monoclinic Ca16BiSi7O31F in Cm / r²SCAN, harmonic / r2SCAN frequency of the lowest optical mode at Γ (negative values denote imaginary frequencies): 64 cm⁻¹ / r2SCAN maximum zone-center phonon frequency without the nonanalytic correction: 964 cm⁻¹ / lowest cell-doubling phonon frequency (r2SCAN, negative if imaginary): 46 cm⁻¹ / largest-magnitude imaginary frequency in the r2SCAN phonon spectrum (shown as negative, 0 if none): 0 cm⁻¹ / highest frequency in the r²SCAN phonon dispersion: 1003 cm⁻¹ / mean vibrational frequency from the r²SCAN functional: 397 cm⁻¹
monoclinic lithium trivanadate in P21/m / HSEsol (remark: the highest of several in any direction) / wavenumber of the LO mode at the zone centre: 1124 cm⁻¹
ZrTa2B6 in P6/mmm / r²SCAN / magnitude of the Ta quadrupole coupling constant: 896 MHz / highest NQR transition frequency for Ta: 192 MHz / principal EFG component Vzz at the B site: -0.19 ×10²¹ V/m² / asymmetry parameter η of the B EFG tensor: 0.58 / magnitude of the B quadrupole coupling constant: 0.184 MHz / highest NQR transition frequency for B: 0.097 MHz
rhombohedral CaTi4Se8 in R-3m / r²SCAN / maximum integrated spin magnetization within an atomic sphere: 0.57 μ_B
triclinic Rb6InP3 in P1 / r²SCAN+rVV10 shifted to the HSE06 gap / refractive index at 589 nm for light polarized nearly perpendicular to the ab plane: 2.62 / refractive index n for 589 nm light polarised nearly normal to the b–c plane: 3.17 / RI at 589 nm (vibration direction 6° from b): 3.30
Sr2B5O9(OH)·H2O in P1 / r²SCAN / maximum longitudinal piezoelectric modulus e: 0.48 C m⁻² / effective d33 along the optimum direction: 4.9 pC/N / largest shear piezoelectric strain coefficient: 6.8 pC/N / hydrostatic charge coefficient dh (absolute value): 2.4 pC/N / maximum longitudinal g coefficient: 70.8 mV m/N / largest electromechanical coupling k_t²: 2.5 %
wurtzite GaN in P63mc, C on Ga's site next to P on N's site / HSE06 (remark: C_Ga–P_N(+1) can rearrange into a lower defect; C_Ga–P_N can rearrange into a lower defect; at or just beyond a band edge in HSE06) / charge-state transition level (+/0) referenced to the VBM: 3.26 eV / charge-state transition level (+/0) under the CBM: -0.06 eV
La4Pt9Al24 in P-1 / r²SCAN / plasma energy: 3.04 eV / rms Fermi velocity ⟨v_F²⟩^(1/2): 5.72 ×10⁵ m/s / ρ0 × λ: 32.5 ×10⁻¹⁶ Ω m² / ωp,min: 1.84 eV / highest plasma frequency ωp in any direction: 3.53 eV / resistivity–mean free path product along the best axis: 24.8 ×10⁻¹⁶ Ω m²
monoclinic Ag6V2O5(AsO4)2 in C2/c / r²SCAN / root-mean-square displacement of Ag along one axis at 0 K: 0.052 Å / root-mean-square displacement of V along one axis at 0 K: 0.043 Å / root-mean-square displacement of As along one axis at 0 K: 0.039 Å / root-mean-square displacement of O along one axis at 0 K: 0.064 Å
Mn2VS6 in C2/m, at 300 K / r²SCAN+rVV10 (remark: metallic, and in good metals electrons carry most of the heat; the lattice part leaves out scattering by electrons, so may be too high) / κL,a: 3.8 W/mK / lattice thermal conductivity κl in the b direction: 5.2 W/mK / c-axis lattice thermal conductivity: 2.7 W/mK
monoclinic CsHB2P2O9 in P21/c / r²SCAN shifted to the HSE06 gap / n at 589 nm along the indicatrix axis 36° from the crystallographic c axis: 1.56 / RI at 589 nm (vibration direction 44° from a): 1.57 / refractive index at 589 nm for light polarized along b: 1.58
monoclinic GdCuS2 in P21/c / r²SCAN / θCW: -5.5 K